DFT results

formula & space group & system & functional & remark & result & observed \\
\hline
InAl3PSb3 & R3m & - & r2SCAN & - & calculated smallest direct gap 0.667 eV & - \\
Al2PAs & - & slab cut parallel to the (110) plane, t ≈ 8 Å, outermost As atoms replaced with N & HSE06 & - & calculated smallest direct gap 1.940 eV & - \\
Y2SiMoO8 & I-4 & in the unit cell of Y2GeMoO8 & HSE06 & - & calculated smallest direct gap 3.913 eV & - \\
Rb3BiSe4 & I-43m & - & vdW-DF2 & doubtful: the gap is so narrow that the bands may be crossed or inverted & calculated smallest direct gap 0.129 eV & - \\
TlGeSbBr6 & P312 & - & PBEsol & - & calculated smallest direct gap 1.785 eV & - \\
Cd4STe3 & P3m1 & - & r2SCAN+D3(BJ) & - & calculated smallest direct gap 0.730 eV & - \\
Mg2SeS & P-4m2 & -2% uniaxial strain along [100] & HSE06 & - & calculated smallest direct gap 3.759 eV; energy relative to the unstrained cell 1.738 meV/atom; uniaxial stress, positive in tension -1.138 GPa & - \\
K2SiH6 & P-3m1 & - & HSE06 & - & calculated smallest direct gap 3.037 eV & - \\
kesterite-type Li2CuPS4 & - & - & HSE06 & - & calculated smallest direct gap 3.379 eV; hole mass (harmonic mean over directions) 1.138 m_e & - \\
CsBiSeTe & R3m & - & HSEsol & - & calculated smallest direct gap 1.913 eV & - \\
K2Tl3InI6 & C2 & - & DD-RSH-CAM+SOC & - & calculated smallest direct gap 3.344 eV & - \\
ZnGeAs2 & I-42d & on the lattice of ZnGeP2 & GW (G0W0@r2SCAN) & - & calculated smallest direct gap 1.389 eV & unstrained ZnGeAs2 (I-42d): band gap 1.15 eV \\
CsAgS3 & C2/c & +2% biaxial strain in the (001) plane, other dimensions held & HSE06 & - & calculated smallest direct gap 2.753 eV; hole mass (harmonic mean over directions) 3.817 m_e; energy relative to the unstrained cell 1.294 meV/atom; mean in-plane stress, positive in tension 0.401 GPa & - \\
lanthanum tantalate (LaTaO4) & P4/nbm & - & HISS & - & calculated smallest direct gap 6.862 eV & - \\
HgCd3S2Te2 & P3m1 & - & HSEsol & - & calculated smallest direct gap 0.450 eV; hole mass (harmonic mean over directions) 0.190 m_e & - \\
tin disulfide (SnS2) & - & ultrathin sheet & PBEsol+D3(BJ) & - & calculated smallest direct gap 1.798 eV & - \\